First-principles data

Task: estimate the DFT-r2SCAN result for AgBS2 [I-42d].
Answer: vibrational entropy (50 K) 15.2 J/(mol K), vibrational entropy (100 K) 36.4 J/(mol K), vibrational entropy (200 K) 74.0 J/(mol K), vibrational entropy (298 K) 103.6 J/(mol K), vibrational entropy (600 K) 165.2 J/(mol K) and vibrational entropy (1000 K) 214.4 J/(mol K)

Q: What does PBEsol+DMFT give for Ag3Ti2 [P4/nmm]?
A: The electronic heat capacity coefficient γ is 17.580 mJ/(mol K²).

Task: estimate the r2SCAN+rVV10 result for ZnInAsTe [R3m].
Answer: isochoric heat capacity (50 K) 39.6 J/(mol K), isochoric heat capacity (100 K) 71.2 J/(mol K), isochoric heat capacity (200 K) 90.4 J/(mol K), isochoric heat capacity (298 K) 95.6 J/(mol K), isochoric heat capacity (600 K) 98.8 J/(mol K) and isochoric heat capacity (1000 K) 99.2 J/(mol K)

Q: What does DFT-r2SCAN give for TiBaO3 [P21/m]?
A: The vibrational entropy (50 K) is 14.5 J/(mol K), the vibrational entropy (100 K) is 40.0 J/(mol K), the vibrational entropy (200 K) is 84.5 J/(mol K), the vibrational entropy (298 K) is 119.5 J/(mol K), the vibrational entropy (600 K) is 195.0 J/(mol K) and the vibrational entropy (1000 K) is 256.0 J/(mol K).
As measured, TiBaO3 (P4mm) has a standard entropy of 107.9 J/(mol K) (298 K).

Q: What does r2SCAN, harmonic, at constant volume give for cubic AlP?
A: The harmonic heat capacity at 298 K by r2SCAN is 40.8 J/(mol K).
Experiment gives it a heat capacity of 42 J/(mol K) (298 K).

Q: What does r2SCAN+rVV10 give for (La2O3)0.61(Nb2O5)0.39 glass (remark: a learned potential made the glass)?
A: The vibrational entropy at 300 K is 2.80 k_B per atom and the zero-point energy is 59.8 meV/atom.

Q: What does DFT-r2SCAN give for Zn7Ag2 [Cmcm]?
A: The energy above hull is 0.0 meV/atom, the cohesive energy is 1.82 eV/atom, the states at Fermi level is 0.19 per eV per atom, the unenhanced Sommerfeld coefficient is 3.96 mJ/(mol K²) and the density is 8.45 g/cm³.

Task: estimate the DFT-r2SCAN result for RuMgCa2O6 [P21/c].
Answer: energy above hull 0.0 meV/atom, cohesive energy 5.30 eV/atom, states at Fermi level 0.41 per eV per atom, unenhanced Sommerfeld coefficient 9.7 mJ/(mol K²) and density 4.42 g/cm³

Task: estimate the r2SCAN+rVV10 result for Rb2PbTh2Te6 [C2/m].
Answer: isochoric heat capacity (50 K) 174 J/(mol K), isochoric heat capacity (100 K) 240 J/(mol K), isochoric heat capacity (200 K) 265 J/(mol K), isochoric heat capacity (298 K) 271 J/(mol K), isochoric heat capacity (600 K) 273 J/(mol K) and isochoric heat capacity (1000 K) 274 J/(mol K)

Q: What does r2SCAN+U give for V2Ni2SrO8 [I41cd]?
A: The vibrational entropy (50 K) is 16 J/(mol K), the vibrational entropy (100 K) is 62 J/(mol K), the vibrational entropy (200 K) is 166 J/(mol K), the vibrational entropy (298 K) is 255 J/(mol K), the vibrational entropy (600 K) is 446 J/(mol K) and the vibrational entropy (1000 K) is 602 J/(mol K).

Q: What does PBEsol+DMFT give for LaFe2Sn [P63/mmc] (on the lattice of LaFe2Ge)?
A: The electronic heat capacity coefficient γ is 68.04 mJ/(mol K²).

Task: estimate the PBEsol+DMFT result for Co2HfGa [P4/mmm].
Answer: electronic heat capacity coefficient γ 7.828 mJ/(mol K²)

Q: What does PBEsol+DMFT give for NiCoCr4B4 [Pmmm] (biaxially strained by +2% in the (100) plane)?
A: The electronic heat capacity coefficient γ is 24.70 mJ/(mol K²).

Task: estimate the DFT-r2SCAN result for BiIn4Sb3 [P-43m].
Answer: mean linear thermal expansion coefficient at 300 K 5.824 10⁻⁶/K, mean Grüneisen parameter at 300 K 0.650, heat capacity at constant pressure at 300 K 194.56 J/(mol K) and entropy at 298.15 K 361.84 J/(mol K)

Q: What does DFT-r2SCAN give for Mo3BaSe3 [P63/m]?
A: The energy above hull is 61 meV/atom, the cohesive energy is 4.77 eV/atom, the states at Fermi level is 0.35 per eV per atom, the unenhanced Sommerfeld coefficient is 5.88 mJ/(mol K²) and the density is 6.91 g/cm³.

Task: estimate the DFT-r2SCAN result for Pd2Hf2Sc [P4/mbm].
Answer: energy above hull 118 meV/atom, cohesive energy 5.54 eV/atom, states at Fermi level 0.83 per eV per atom, unenhanced Sommerfeld coefficient 9.75 mJ/(mol K²), density 10.52 g/cm³ and formation energy with spin-orbit coupling -0.556 eV/atom